1. Br₆LiTl₂ in P1̄: r2SCAN meta-GGA total spin moment per formula unit 0.00 μB
2. Ag2ZnSnS4 in I-4: r2SCAN+rVV10 net moment 0.00 μB/formula unit
3. HfTiV in Imma: r2SCAN meta-GGA magnetic moment 2.57 μB/formula unit
4. TaRuFe4 in F-43m: AM05 magnetic moment 7.66 μB/formula unit
5. Al₆LaSmTh in P6mm: r2SCAN meta-GGA (remark: 4f moments left out) magnetic moment 0.00 μB per formula unit
6. FeMn₂Sn in F4̄3m: DFT-LDA (remark: another spin order may be lower) magnetic moment 7.56 μB per formula unit
7. rutile MnF2 in P42/mnm: HSE03 (remark: not the ground state) net moment per formula unit 5.00 μB
8. BiFe in P6₃/mmc: r2SCAN meta-GGA net moment per formula unit 2.7 μB
9. CoCs₄Ge₂O₇ in P1̄: r2SCAN meta-GGA (remark: another spin order may be lower) net magnetic moment 3.00 μB/formula unit
10. CoNi₆Zn₃ in P2₁/m: r2SCAN meta-GGA total spin moment per formula unit 4.05 μB
11. F₆KTa in Cmme: r2SCAN meta-GGA magnetic moment per formula unit 0.00 μB
12. LaMgSn in I4/mmm: r2SCAN meta-GGA total spin moment 0.00 μB per formula unit
13. LiScVO4 in Cmcm: r2SCAN meta-GGA magnetic moment 0.00 μB/formula unit
14. Ni₄P₂Sm in Pnnm: DFT-LDA (remark: 4f moments left out) total magnetic moment per formula unit 0.00 μB
15. Ga₄NiS₄Si in I4̄: r2SCAN meta-GGA magnetic moment 0.00 μB/formula unit
16. B₂O₁₁SeU₂ in P1̄: r2SCAN+D4 total magnetization per formula unit 0.00 μB
17. B₃V in C2/m: r2SCAN meta-GGA total magnetization per formula unit 0.00 μB
18. HfO₈TiV₂ in Cmm2: r2SCAN meta-GGA (remark: another spin order may be lower) net magnetic moment 2.00 μB per formula unit
19. Na5Li in P-6m2: r2SCAN meta-GGA magnetic moment 0.00 μB/formula unit
20. FHOZn in P3m1: r2SCAN+rVV10 magnetic moment 0.00 μB/formula unit
21. NNd in Fm3̄m: PBEsol+SOC (remark: other calculations of this phase find no net moment) net magnetic moment 2.93 μB per formula unit
22. TiCoIrAl in Pmmm: HISS (remark: another spin order may be lower) net moment per formula unit 1.06 μB
23. MgGaO(PO4) in C2/m: r2SCAN meta-GGA magnetic moment 0.00 μB per formula unit
24. PdZrTe2 in R-3m: r2SCAN meta-GGA total magnetization 0.00 μB per formula unit